{"compound": "AgPdNpO6", "space_group": "C2/c", "method": "DFT (r2SCAN)", "hull distance [meV per atom]": 69, "cohesive energy [eV atom⁻¹]": 4.61, "D(EF) [per eV per atom]": 0.23, "unrenormalised electronic heat capacity coefficient [mJ/(mol K²)]": 4.86, "ρ_calc [g cm⁻³]": 7.72, "formation energy per atom including spin-orbit coupling [eV atom⁻¹]": -1.496}
{"compound": "BaCu3", "space_group": "P63/mmc", "method": "DFT (r2SCAN)", "hull distance [meV per atom]": 0.0, "cohesive energy [eV atom⁻¹]": 3.46, "D(EF) [per eV per atom]": 0.46, "unrenormalised electronic heat capacity coefficient [mJ/(mol K²)]": 4.36, "ρ_calc [g cm⁻³]": 6.39}
{"compound": "AuIn6Bi2", "space_group": "P2/m", "method": "r2SCAN+rVV10", "hull distance [meV per atom]": 73, "cohesive energy [eV atom⁻¹]": 2.80, "D(EF) [per eV per atom]": 0.36, "unrenormalised electronic heat capacity coefficient [mJ/(mol K²)]": 7.74, "ρ_calc [g cm⁻³]": 8.42, "formation energy per atom including spin-orbit coupling [eV atom⁻¹]": -0.043}
{"compound": "YScCTe", "space_group": "P-6m2", "method": "DFT (r2SCAN)", "hull distance [meV per atom]": 65, "cohesive energy [eV atom⁻¹]": 5.54, "D(EF) [per eV per atom]": 0.14, "unrenormalised electronic heat capacity coefficient [mJ/(mol K²)]": 1.32, "ρ_calc [g cm⁻³]": 5.58, "formation energy per atom including spin-orbit coupling [eV atom⁻¹]": -1.028}
{"compound": "chromium monosilicide (CrSi)", "space_group": "P4/nmm", "method": "DFT (r2SCAN)", "hull distance [meV per atom]": 97, "cohesive energy [eV atom⁻¹]": 4.22, "D(EF) [per eV per atom]": 0.29, "unrenormalised electronic heat capacity coefficient [mJ/(mol K²)]": 1.38, "ρ_calc [g cm⁻³]": 5.75, "experiment": "CrSi (B20, P213): density 5.38 g/cm³"}
{"compound": "Pd7Cu", "space_group": "Fm-3m", "method": "DFT (r2SCAN)", "hull distance [meV per atom]": 0.0, "cohesive energy [eV atom⁻¹]": 4.10, "D(EF) [per eV per atom]": 1.20, "unrenormalised electronic heat capacity coefficient [mJ/(mol K²)]": 22.72, "ρ_calc [g cm⁻³]": 11.53}
{"compound": "La2Zn2InGa", "space_group": "P3m1", "method": "DFT (r2SCAN)", "hull distance [meV per atom]": 13, "cohesive energy [eV atom⁻¹]": 3.27, "D(EF) [per eV per atom]": 0.09, "unrenormalised electronic heat capacity coefficient [mJ/(mol K²)]": 1.32, "ρ_calc [g cm⁻³]": 6.70}
{"compound": "PtRh2Te6", "space_group": "P-31m", "method": "r2SCAN+rVV10", "hull distance [meV per atom]": 12, "cohesive energy [eV atom⁻¹]": 4.10, "D(EF) [per eV per atom]": 0.37, "unrenormalised electronic heat capacity coefficient [mJ/(mol K²)]": 7.92, "ρ_calc [g cm⁻³]": 8.84, "formation energy per atom including spin-orbit coupling [eV atom⁻¹]": -0.449}
{"compound": "ScPtGaAl", "space_group": "Cmc21", "method": "DFT (r2SCAN)", "hull distance [meV per atom]": 26, "cohesive energy [eV atom⁻¹]": 5.04, "D(EF) [per eV per atom]": 0.34, "unrenormalised electronic heat capacity coefficient [mJ/(mol K²)]": 3.24, "ρ_calc [g cm⁻³]": 8.21, "formation energy per atom including spin-orbit coupling [eV atom⁻¹]": -0.999}
{"compound": "Ta4Nb5W", "space_group": "P4/mmm", "method": "DFT (r2SCAN)", "hull distance [meV per atom]": 27, "cohesive energy [eV atom⁻¹]": 7.20, "D(EF) [per eV per atom]": 1.24, "unrenormalised electronic heat capacity coefficient [mJ/(mol K²)]": 29.3, "ρ_calc [g cm⁻³]": 12.81, "formation energy per atom including spin-orbit coupling [eV atom⁻¹]": 0.001}
{"compound": "Nb5Mo4Al", "space_group": "P4/mmm", "method": "DFT (r2SCAN)", "hull distance [meV per atom]": 36, "cohesive energy [eV atom⁻¹]": 5.99, "D(EF) [per eV per atom]": 0.48, "unrenormalised electronic heat capacity coefficient [mJ/(mol K²)]": 11.3, "ρ_calc [g cm⁻³]": 8.68}
{"compound": "Ta4Fe2N", "space_group": "Fd-3m", "method": "DFT (r2SCAN)", "hull distance [meV per atom]": 0.0, "cohesive energy [eV atom⁻¹]": 7.09, "D(EF) [per eV per atom]": 0.42, "unrenormalised electronic heat capacity coefficient [mJ/(mol K²)]": 7.00, "ρ_calc [g cm⁻³]": 14.36, "formation energy per atom including spin-orbit coupling [eV atom⁻¹]": -0.532}
{"compound": "ScZr4Ti", "space_group": "C2/c", "method": "DFT (r2SCAN)", "hull distance [meV per atom]": 97, "cohesive energy [eV atom⁻¹]": 5.16, "D(EF) [per eV per atom]": 1.06, "unrenormalised electronic heat capacity coefficient [mJ/(mol K²)]": 14.94, "ρ_calc [g cm⁻³]": 5.62}
{"compound": "V5AlC2", "space_group": "Immm", "method": "DFT (r2SCAN)", "hull distance [meV per atom]": 90, "cohesive energy [eV atom⁻¹]": 5.71, "D(EF) [per eV per atom]": 0.47, "unrenormalised electronic heat capacity coefficient [mJ/(mol K²)]": 8.80, "ρ_calc [g cm⁻³]": 5.55}
{"compound": "RhPt6Ge", "space_group": "Fmmm", "method": "DFT (r2SCAN)", "hull distance [meV per atom]": 92, "cohesive energy [eV atom⁻¹]": 5.52, "D(EF) [per eV per atom]": 1.05, "unrenormalised electronic heat capacity coefficient [mJ/(mol K²)]": 19.76, "ρ_calc [g cm⁻³]": 18.5, "formation energy per atom including spin-orbit coupling [eV atom⁻¹]": -0.081}
{"compound": "Mn4Ni15Si", "space_group": "P4/mmm", "method": "DFT (r2SCAN)", "hull distance [meV per atom]": 3, "cohesive energy [eV atom⁻¹]": 4.62, "D(EF) [per eV per atom]": 0.46, "unrenormalised electronic heat capacity coefficient [mJ/(mol K²)]": 21.6, "ρ_calc [g cm⁻³]": 8.50}